Computed values

Crystal & Symmetry & Case & Functional & Remark & Result \\
\hline
BaAlGaSe$_{4}$ & Ama2 & +1.5% uniaxial strain along [001] & PBEsol & - & static permittivity 10 \\
Mg$_{2}$CdZnTe$_{4}$ & P$\bar{4}$2m & - & r2SCAN+D3(BJ)-ATM & - & hole mass (harmonic mean over directions) 0.341 m_e \\
Cs$_{2}$GaO$_{2}$ & Ibam & wavelength: 555, thickness: 200 & r2SCAN & - & redness a* 14; yellowness b* 14; chroma C* 20; share of sunlight that a flat surface absorbs 75 %; transmittance of daylight through a film 200 nm thick 40 %; width of the hyperbolic range of photon energy 0.00 eV \\
ScZnIn & F$\bar{4}$3m & - & SevenNet-l3i5 (machine-learned potential) & - & lowest optical phonon at the zone centre (negative if imaginary) 134.9 cm⁻¹ \\
Cs$_{3}$SmF$_{6}$ & C2/m & - & r2SCAN & - & energy of formation -3.5 eV/atom \\
AcFe$_{3}$ & P2$_{1}$/m & - & r2SCAN & - & energy of formation 0.3 eV/atom \\
Hf$_{2}$Pd$_{2}$InBi & I$\bar{4}$2d & - & HSE06 with spin–orbit coupling & - & undoped Seebeck coefficient with scattering by density of states (300 K) -534 μV/K; undoped Seebeck coefficient with scattering by density of states (600 K) -216 μV/K; undoped Seebeck coefficient with scattering by density of states (900 K) -137 μV/K \\
HgZn$_{34}$PtTe$_{36}$ & Cm & - & r2SCAN+rVV10 & - & energy of formation -0.5 eV/atom \\
HgNiCoF6 & P-31c & - & r2SCAN+U & - & field gradient's asymmetry (Ni) 0.00; field gradient Vzz (Co) 10.1 ×10²¹ V/m²; field gradient's asymmetry (Co) 0.00 \\
WMo2Te6 & P3m1 & - & r2SCAN with spin–orbit coupling & - & conduction spin splitting 26 meV \\
LaY$_{2}$Ni$_{4}$Ga$_{2}$ & C2/m & - & r2SCAN & - & plasma frequency 3.20 eV; rms Fermi velocity 3.24 ×10⁵ m/s; resistivity times mean free path 17.6 ×10⁻¹⁶ Ω m²; lowest plasma frequency 2.37 eV; highest plasma frequency 4.08 eV; resistivity times mean free path along best axis 12.4 ×10⁻¹⁶ Ω m² \\
Ca$_{2}$Ni$_{2}$In & Cmmm & - & r2SCAN & - & field gradient Vzz (Ca) -1.97 ×10²¹ V/m²; field gradient's asymmetry (Ca) 0.77; quadrupole coupling size (Ca) 1.95 MHz; highest NQR line (Ca) 0.391 MHz; field gradient Vzz (Ni) 0.96 ×10²¹ V/m²; field gradient's asymmetry (Ni) 0.32 \\
CuBeGaSe3 & Cm & - & r2SCAN & signs depend on the cell's orientation & ions' part of the Pockels coefficient (r33) 0.19 pm/V; ions' part of the Pockels coefficient (r11) 0.34 pm/V; ions' part of the Pockels coefficient (r31) -0.37 pm/V; ions' part of the Pockels coefficient (r53) -0.34 pm/V; ions' part of the Pockels coefficient (r21) -0.28 pm/V; ions' part of the Pockels coefficient (r62) -0.07 pm/V \\
cubic CdTe(100)/monoclinic CuNbO$_{3}$(110) heterojunction & - & - & r2SCAN+rVV10 with HSE06 band edges & - & valence offset (film less substrate) 1.17 eV; conduction offset (film less substrate) 0.22 eV \\
Ba$_{2}$Lu$_{2}$O$_{5}$ & Ima2 & at 600 K & r2SCAN & - & frequency below which heat is carried (50%) 37 cm-1; frequency below which heat is carried (90%) 187 cm-1 \\
amorphous 74.3Al$_{2}$O$_{3}$–9.5B$_{2}$O$_{3}$–6.7Li$_{2}$O–9.5SiO$_{2}$ (mol%) & - & - & r2SCAN+rVV10 & a learned potential made the glass; this method failed its lab check; its conductivities tend to be low & Allen-Feldman thermal conductivity at 300 K 1.32 W/(m K); thermal diffusivity at 300 K 0.559 mm²/s \\